Computed values

At the r2SCAN+rVV10 level, In2Sn (space group P-3m1) shows a volume of the conventional unit cell (Z = 1) of 78.48 Å³.
According to r2SCAN+rVV10, Rb3SmSb2 (space group Pccm, no. 49) has a volume of the conventional unit cell of 559.7 Å³ and a number of atoms in the cell of 12.
At the DFT (r2SCAN) level, TaAsSe (space group Immm, no. 71) shows a unit cell volume of 227.3 Å³ and a number of atoms in the cell of 12.
At the AM05 level, LaAgZnAl2 (space group Imm2, no. 44) shows a unit cell volume (Z = 2) of 202.0 Å³.
At the DFT (r2SCAN) level, CeNiBeP2 (space group I-4m2, no. 119) shows a conventional cell volume (10 atoms) of 153.0 Å³.
According to r2SCAN+rVV10, Sn4AtI7 (space group Cm) has a volume of the unit cell (Z = 2) of 983.1 Å³ and a volume per atom of 40.96 Å³.
According to r2SCAN+rVV10, CaAl2Si2-type BaCd2As2 (space group P-3m1, no. 164) has a volume of the unit cell (Z = 1) of 136.0 Å³.
At the MACE-MPA-0 (machine-learned potential) level, ordered Ga0.5Al0.5P0.5Sb0.5 (space group R3m, no. 160) shows a cell volume V (hexagonal axes, 12 atoms) of 302.4 Å³.
According to PET-OMAD-S (machine-learned potential), gallium(II) sulfide (GaS) (space group Pnnm, no. 58) has a volume of the conventional unit cell of 167.0 Å³ and a number of formula units Z of 4.
According to DFT (PBEsol), Ni6SiGa (space group P4/mmm, no. 123) has a unit cell volume of 85.39 Å³, a number of atoms in the cell of 8 and a volume per atom of 10.67 Å³.
According to DFT (PBE), LaCo3Si2 (space group P6/mmm) has a unit-cell volume (Z = 1) of 87.54 Å³.
According to DFT (r2SCAN), chromium monogermanide (CrGe) (space group P213, no. 198) has a cell volume (Z = 4) of 117.4 Å³.
At the DFT (PBE) level, CoAgCu2 (space group P6/mmm, no. 191) shows a volume of the unit cell (12 atoms) of 195.6 Å³ and a volume per atom of 16.30 Å³.
According to DFT (r2SCAN), Ti3C2 (space group R-3m, no. 166) has a volume of the unit cell (hexagonal axes, 15 atoms) of 181.1 Å³ and a volume per atom of 12.07 Å³.
At the PET-OMAD-S (machine-learned potential) level, BaCu2GaS4 (space group I-42m) shows a cell volume (Z = 2) of 327.3 Å³.
According to r2SCAN+U, Mg11Mn2O13 (space group Immm, no. 71) has a unit cell volume (Z = 2) of 497.6 Å³ and a volume per atom of 9.570 Å³.
At the DFT (r2SCAN) level, Lu3ScC2F4 (space group Cm, no. 8) shows a conventional cell volume (20 atoms) of 265.7 Å³ and a volume per atom of 13.28 Å³.
At the r2SCAN+rVV10 level, CsKV2Cl6 (space group P63/mmc, no. 194) shows a conventional cell volume of 498.2 Å³, a number of formula units Z of 2 and a volume per atom of 24.91 Å³.
At the SCAN level, ScPdAs (space group F-43m, no. 216) shows a conventional cell volume of 224.3 Å³, a number of formula units Z of 4 and a volume per atom of 18.69 Å³.
At the DFT (r2SCAN) level, NbRh (space group P21/m, no. 11) shows a conventional cell volume of 63.35 Å³ and a number of atoms in the cell of 4.
According to DFT (PBE), MgMnB4 (space group Cmmm, no. 65) has a cell volume V (24 atoms) of 208.8 Å³.
At the DFT (r2SCAN) level, Nb3CoNi2Si3 (space group P3m1) shows a volume of the unit cell (9 atoms) of 134.6 Å³.
At the DFT (PBEsol) level, Tb16FeP15 (space group Im-3m) shows a unit cell volume (Z = 2) of 1428 Å³.
According to rVV10, SiTeS (space group Ima2, no. 46) has a volume of the conventional unit cell (12 atoms) of 363.4 Å³ and a volume per atom of 30.28 Å³.